Simulation summary

HfTaNb2N4 (space group P3m1); PET-MAD-S 1.6 (machine-learned potential); cell volume: 86.76 Å³; number of atoms in the cell: 8
tetragonal ScBiAl$_2$O$_6$ (scandium bismuth aluminum oxide) (space group I-42m); MACE-MPA-0 (machine-learned potential); cell volume (20 atoms): 207.5 Å³
trigonal Co-Ag compound CoAg (space group P3m1); MACE-MPA-0 (machine-learned potential); cell volume: 59.02 Å³; number of formula units Z: 2
W2GaC (space group R3m); HISS; cell volume (hexagonal axes, Z = 3): 155.3 Å³
Ga3WN5 (space group Pc); r2SCAN+rVV10; cell volume (72 atoms): 820.8 Å³
FeB-type zirconium monogermanide; SOGGA; cell volume: 145.5 Å³; number of atoms in the cell: 8; volume per atom: 18.19 Å³
tetragonal ScInN$_2$ (scandium indium nitride) (space group P4/mmm); DFT (LDA); cell volume: 46.77 Å³; number of atoms in the cell: 4; volume per atom: 11.69 Å³
hexagonal Ta$_3$WN$_4$ (tantalum tungsten nitride) (space group P-6m2); DFT-r2SCAN; cell volume (Z = 1): 84.88 Å³; volume per atom: 10.61 Å³
CaFe8As25 (space group Pm-3); DFT-r2SCAN; cell volume: 579.7 Å³; number of atoms in the cell: 34; volume per atom: 17.05 Å³
VOCl (space group Pmmn); PBE+D3(BJ); cell volume: 96.71 Å³; number of formula units Z: 2
rhombohedral Ti-Al compound Ti$_2$Al$_3$ (space group R-3m); DFT-PBEsol; cell volume (hexagonal axes): 244.3 Å³; number of atoms in the cell: 15
tetragonal AgZn$_2$AlS$_4$ (silver zinc aluminum sulfide) (space group I-42m); r2SCAN+rVV10; cell volume: 322.1 Å³; number of atoms in the cell: 16
orthorhombic BaHfAlP$_3$ (barium hafnium aluminum phosphide) (space group Cmcm); r2SCANh; cell volume: 557.3 Å³; number of atoms in the cell: 24; volume per atom: 23.22 Å³
orthorhombic CuHg$_2$AlTe$_4$ (copper mercury aluminum telluride) (space group Pmn2$_1$); PET-OMAD-S+D3(BJ) (machine-learned potential); cell volume (Z = 2): 470.7 Å³; volume per atom: 29.42 Å³
tetragonal La-Pt-Pd-Ga compound LaPtPdGa$_2$ (space group P4/nmm); DFT-PBEsol; cell volume (10 atoms): 191.1 Å³
rhombohedral Ba$_3$GeS$_4$O (space group R3m); DFT-PBEsol; cell volume (hexagonal axes, Z = 3): 748.5 Å³
orthorhombic CdZr$_3$S (cadmium zirconium sulfide) (space group Cmcm); DFT-PBEsol; cell volume (20 atoms): 406.2 Å³; volume per atom: 20.31 Å³
orthorhombic Sn$_3$SiGe$_4$ (space group Amm2); MACE-MPA-0 (machine-learned potential); cell volume: 436.0 Å³; number of formula units Z: 2
SnMgO2 (space group P4mm); optB88-vdW; cell volume: 72.90 Å³; number of formula units Z: 1
trigonal WMo$_2$CrN$_4$ (tungsten molybdenum chromium nitride) (space group P3m1); DFT-PBEsol; cell volume: 75.21 Å³; number of formula units Z: 1
alpha-cristobalite germanium oxide (space group P4$_1$2$_1$2); DFT-r2SCAN; cell volume: 176.3 Å³; number of formula units Z: 4
tetragonal TmCr$_2$Si$_2$ (thulium chromium silicide) (space group I4/mmm); DFT-r2SCAN; cell volume: 164.8 Å³; number of formula units Z: 2
tetragonal LiGeP$_2$ (space group I-42d); r2SCAN+SOC; cell volume (Z = 4): 331.1 Å³
trigonal Nb$_{11}$Tc$_7$O$_{52}$ (niobium technetium oxide) (space group P3); DFT-r2SCAN; cell volume: 1039 Å³; number of atoms in the cell: 70
BaCrPu2N4 (space group Cmcm); DFT-r2SCAN; cell volume (Z = 4): 507.8 Å³
tetragonal ZnGaAlSe$_4$ (zinc gallium aluminum selenide) (space group I-4); DFT-PBEsol; cell volume (Z = 2): 329.2 Å³; volume per atom: 23.51 Å³
Co4CuAl5 (space group P4/mmm); DFT-PBEsol; cell volume (10 atoms): 115.6 Å³
trigonal Nb$_4$Si$_2$BC (space group P312); DFT-r2SCAN; cell volume (Z = 3): 340.1 Å³
cubic Li-Rh-In compound Li$_2$RhIn (space group F-43m); DFT-r2SCAN; cell volume (16 atoms): 247.6 Å³
trigonal HfZr$_3$Sb$_2$As$_2$ (space group P3m1); r2SCAN+SOC; cell volume (8 atoms): 177.7 Å³; volume per atom: 22.21 Å³
Rb2AuCl (space group Cmcm); DFT-PBEsol; cell volume: 566.9 Å³; number of atoms in the cell: 16; volume per atom: 35.43 Å³
tetragonal MgLa$_2$O$_4$ (magnesium lanthanum oxide) (space group I4/mmm); LAK; cell volume (Z = 2): 194.2 Å³